With DFT-r2SCAN, we obtain for SrAgGaGe₂ (I4̄m2) a formation energy per atom of -0.35 eV/atom.
With DFT-PBEsol, we obtain for AuAg2Sn4 (C2/m) (-1.5% biaxial strain in the (001) plane) a density of states within about 0.2 eV of the Fermi energy of 0.382 states/eV per atom, an elastic strain energy of 3.317 meV atom⁻¹ and an average in-plane stress (σ_xx + σ_yy)/2 (tensile > 0) of -1.440 GPa.
Calculations on Cd₂SbBr (I4̄2d) with r2SCAN+rVV10 yield an in-plane (ab) hole effective mass of 3.6 m₀ and a hole effective mass along the c axis of 1.5 m₀.
Calculations on ScPt₁₂Sn₃ (P4/mmm) with DFT-r2SCAN yield a σ_abs/V for a small spherical nanoparticle in water at λ = 400–700 nm of 9.4 μm²/μm³ and a σ_abs/V for a small spherical nanoparticle in water at λ = 700–1350 nm of 2.7 μm²/μm³.
Calculations on Ba₂Zn₃Ga (Cm) with DFT-r2SCAN yield a lightness in the CIE L*a*b* color space of 76, a CIELAB a* of 3, a b* value of 2 and a C*_ab of 4.
With DFT-r2SCAN, we obtain for the antiperovskite La₃AlN(100) surface (Pm3̄m) (remark: on the La2N side of (100), N next to La, H to La and N) an energy barrier for NH₃ dissociation from the molecularly adsorbed state (r²SCAN) of 0.55 eV and an E_TS for NH₃ dissociation in r2SCAN of -0.106 eV.
With r2SCAN+rVV10, we obtain for PrOBr(001) with an AlInP₂(001) [zincblende (100)] overlayer a W_sep of 0.447 J/m2, a shortest distance across the interface of 3.03 angstrom and an interface dipole potential of 0.186 eV.
With r2SCAN+U, we obtain for gillespite-type SrCrSi₄O₁₀ a u_rms,∥c(Sr, 298 K) of 0.090 angstrom, a root-mean-square displacement of strontium perpendicular to the c axis at 298 K of 0.095 angstrom, a u_rms,∥c(Cr, 298 K) of 0.112 angstrom, a root-mean-square displacement of chromium perpendicular to the c axis at 298 K of 0.069 angstrom, a u_rms,∥c(Si, 298 K) of 0.088 angstrom and a root-mean-square displacement of silicon perpendicular to the c axis at 298 K of 0.074 angstrom.
With DFT-r2SCAN, we obtain for Ni₉GaSi₂ (P4/mmm) an interband ε_2 at 3 eV of 8.9 and an interband ε_2 at 5 eV of 7.5.
With DFT-r2SCAN, we obtain for V₂MnIr₂CuGa₂ (P4̄m2) a density of electronic states at ε_F of 0.36 per eV per atom.
Calculations on PbZrO₃ (lead zirconium oxide) (P2₁/c) with DFT-r2SCAN yield a bulk elastic modulus of 48 GPa. Experimentally, PbZrO3 (orthorhombic perovskite, Pbam) has a bulk modulus of 154 GPa.
Calculations on a Ta substitutional on Li (Ta(Li)) in ferroelectric LN (R3c) with r2SCAN with HSE06 band edges (remark: further charges may be stable) yield a ZPL energy for hole capture by the +3 charge state of 4.10 eV, a Franck–Condon shift for hole capture at charge +3 of 0.63 eV, a ⟨ħω⟩ (h⁺ capture, initial q = +3) of 77 meV, a lower bound to the Huang-Rhys S factor for hole capture at a centre in charge state +3 of 8.1, a classical NMP hole-capture barrier (initial charge state +3) of 4.79 eV and a PL band maximum ħω_max for radiative capture of a VBM hole in charge state +3 of 3.47 eV.